First-principles data

rhombohedral La-Co compound LaCo (space group R-3m, #166)
functional: PBEsol+DMFT
electronic specific-heat coefficient γ: 7.976 mJ/(mol K²)

orthorhombic barium aluminum silicide Ba2AlSi (space group Amm2, #38)
functional: r2SCAN
energy above hull (E_hull): 34 meV per atom
atomisation energy per atom: 3.48 eV/atom
D(E_F): 0.36 per eV per atom
bare Sommerfeld coefficient: 3.36 mJ/(mol K²)
volumetric mass density: 3.94 g/cc

tetragonal Nb-Cu-Fe compound Nb3CuFe2 (space group P4/mmm, #123)
functional: PBEsol+DMFT
electronic specific-heat coefficient γ: 43.728 mJ/(mol K²)

orthorhombic lanthanum nickel germanide La4Ni3Ge (space group Pmm2, #25)
functional: r2SCAN
energy above hull (E_hull): 43 meV per atom
atomisation energy per atom: 4.63 eV/atom
D(E_F): 0.77 per eV per atom
bare Sommerfeld coefficient: 14.56 mJ/(mol K²)
volumetric mass density: 7.07 g/cc

orthorhombic Ba-Zn-In compound Ba6Zn5In (space group Cmmm, #65)
functional: r2SCAN
energy above hull (E_hull): 44 meV per atom
atomisation energy per atom: 2.05 eV/atom
D(E_F): 0.67 per eV per atom
bare Sommerfeld coefficient: 19.0 mJ/(mol K²)
volumetric mass density: 5.03 g/cc

tetragonal Y-Ag compound YAg8 (space group I4/mmm, #139)
functional: r2SCAN
energy above hull (E_hull): 77 meV per atom
atomisation energy per atom: 3.05 eV/atom
D(E_F): 0.33 per eV per atom
bare Sommerfeld coefficient: 6.93 mJ/(mol K²)
volumetric mass density: 9.45 g/cc

cubic Y-Mg compound Y5Mg24 (space group I-43m, #217)
functional: r2SCAN
energy above hull (E_hull): 10 meV per atom
atomisation energy per atom: 2.19 eV/atom
D(E_F): 0.62 per eV per atom
bare Sommerfeld coefficient: 42.3 mJ/(mol K²)
volumetric mass density: 2.39 g/cc

tetragonal La-Cu-Al-Sn compound La2Cu4AlSn3 (space group P-4m2, #115)
functional: r2SCAN
energy above hull (E_hull): 13 meV per atom
atomisation energy per atom: 4.19 eV/atom
D(E_F): 0.39 per eV per atom
bare Sommerfeld coefficient: 9.2 mJ/(mol K²)
volumetric mass density: 7.36 g/cc
formation energy per atom including spin-orbit coupling: -0.506 eV/atom

Na3Co2SbO6 (space group C2/m)
functional: r²SCAN+U
vibrational entropy at 50 K: 8 J/(mol K)
vibrational entropy at 100 K: 48 J/(mol K)
vibrational entropy at 200 K: 148 J/(mol K)
vibrational entropy at 298 K: 235 J/(mol K)
vibrational entropy at 600 K: 421 J/(mol K)
vibrational entropy at 1000 K: 569 J/(mol K)

orthorhombic V-Pd-Pt compound VPd3Pt (space group Cmcm, #63)
functional: r2SCAN
energy above hull (E_hull): 15 meV per atom
atomisation energy per atom: 4.84 eV/atom
D(E_F): 0.86 per eV per atom
bare Sommerfeld coefficient: 10.20 mJ/(mol K²)
volumetric mass density: 12.81 g/cc
formation energy per atom including spin-orbit coupling: -0.308 eV/atom

rhombohedral potassium ruthenium oxide KRuO3 (space group R-3, #148)
functional: PBEsol+DMFT
electronic specific-heat coefficient γ: 7.085 mJ/(mol K²)

orthorhombic BLi3S3 (space group Pnma, #62)
functional: r2SCAN
Cv (T = 50 K): 25.2 J/(mol K)
Cv (T = 100 K): 63.7 J/(mol K)
Cv (T = 200 K): 116.9 J/(mol K)
Cv (T = 298 K): 140.7 J/(mol K)
Cv (T = 600 K): 163.8 J/(mol K)
Cv (T = 1000 K): 170.8 J/(mol K)

triclinic Cl4F2Os (space group P-1, #2)
functional: r²SCAN+rVV10
energy above hull (E_hull): 19 meV per atom
atomisation energy per atom: 3.26 eV/atom
D(E_F): 0.35 per eV per atom
bare Sommerfeld coefficient: 5.81 mJ/(mol K²)
volumetric mass density: 4.37 g/cc
formation energy per atom including spin-orbit coupling: -1.030 eV/atom

orthorhombic zirconium tantalum carbide Zr2TaC3 (space group Pnma, #62)
functional: r2SCAN
energy above hull (E_hull): 21 meV per atom
atomisation energy per atom: 7.95 eV/atom
D(E_F): 0.23 per eV per atom
bare Sommerfeld coefficient: 3.24 mJ/(mol K²)
volumetric mass density: 8.97 g/cc
formation energy per atom including spin-orbit coupling: -0.916 eV/atom

melt-quenched amorphous W-Cu (43 at.% Cu, balance W)
functional: r2SCAN
remark: a learned potential made the glass; the alloy has partly unmixed; some cells are partly ordered
total DOS at the Fermi level: 0.58 per eV per atom
bare Sommerfeld coefficient: 1.7 ×10⁻⁴ k_B/K per atom

amorphous W76Al18Nb6
functional: r2SCAN
remark: a learned potential made the glass; some cells are partly ordered
total DOS at the Fermi level: 0.59 per eV per atom
bare Sommerfeld coefficient: 1.7 ×10⁻⁴ k_B/K per atom